DFT results

## LaAlSi (I41md)
r2SCAN results
unit cell volume: 275.4 Å³
number of atoms in the cell: 12

## CoNi₃O₄ (P2/m, monoclinic)
PBEsol results
unit cell volume: 70.42 Å³
number of formula units Z: 1

## NbRu2Al3 (P4/mmm)
r2SCAN results
unit cell volume: 86.39 Å³
number of formula units Z: 1
volume per atom: 14.40 Å³

## Y2Ta2GeSi (P4mm)
SCAN results
unit cell volume: 123.7 Å³
number of formula units Z: 1

## InBN₂ (R3m, rhombohedral)
rev-vdW-DF2 results
unit cell volume (hexagonal axes): 258.9 Å³
number of formula units Z: 6
volume per atom: 10.79 Å³

## TiIrZnAl (F4̄3m, cubic)
MS0 results
unit cell volume: 227.8 Å³
number of formula units Z: 4

## ZrPt₂S₃Se₃ (P3m1, trigonal)
HSE06+D3(BJ) results
unit cell volume (9 atoms): 174.8 Å³

## La8Bi7IO32 (P1)
HSE06 results
unit cell volume: 710.9 Å³
number of formula units Z: 1

## BaB₂C₈ (P2₁/c, monoclinic)
HSE06 results
unit cell volume (44 atoms): 588.3 Å³

## modified-fluorite RuO₂
PBE+D3 results
unit cell volume (12 atoms): 114.2 Å³

## Sr2Al3 (Fdd2)
optB86b-vdW results
unit cell volume: 1097 Å³
number of atoms in the cell: 40

## CuTlTe₂ (Fdd2, orthorhombic)
SevenNet-l3i5 (machine-learned potential) results
unit cell volume (Z = 8): 1030 Å³

## PbSiP₂ (P3m1, trigonal)
PBEsol results
unit cell volume: 104.6 Å³
number of formula units Z: 1

## Rb₂TiBrCl₅ (I4mm, tetragonal)
PBEsol results
unit cell volume (18 atoms): 506.9 Å³

## Zr₂WSe₇ (P2₁/m, monoclinic)
r2SCAN+rVV10 results
unit cell volume: 886.4 Å³
number of formula units Z: 4

## WNBr (P6̄m2, hexagonal)
rVV10 results
unit cell volume: 92.68 Å³
number of atoms in the cell: 6

## C15 ZrMn2 (Fd-3m)
PET-OMat-S (machine-learned potential) results
unit cell volume: 346.8 Å³
number of formula units Z: 8
volume per atom: 14.45 Å³

## Zr4MoRu3 (P4/mmm)
r2SCAN results
unit cell volume (8 atoms): 141.0 Å³
volume per atom: 17.63 Å³

## W (Im-3m)
PBE results
unit cell volume: 32.26 Å³
number of atoms in the cell: 2
volume per atom: 16.13 Å³

## Zn₃FeS₄ (I4̄2m, tetragonal)
MACE-MPA-0 (machine-learned potential) results
unit cell volume (Z = 2): 319.8 Å³

## Nb₃WO₈ (C2/m, monoclinic)
SevenNet-0 (machine-learned potential) results
remark: doubtful: it relaxed to a cell whose proportions differ from the given one's by over 8%
unit cell volume (Z = 2): 298.4 Å³

## NbPI (P3m1)
PBE+D3(BJ) results
unit cell volume: 65.54 Å³
number of atoms in the cell: 3

## HfNb₂CrC₄ (R3m, rhombohedral)
PET-OMat-S (machine-learned potential) results
unit cell volume (hexagonal axes, 24 atoms): 264.2 Å³

## CaGdTh(PO₄)₃ (P1, triclinic)
r2SCAN results
unit cell volume: 859.7 Å³
number of formula units Z: 4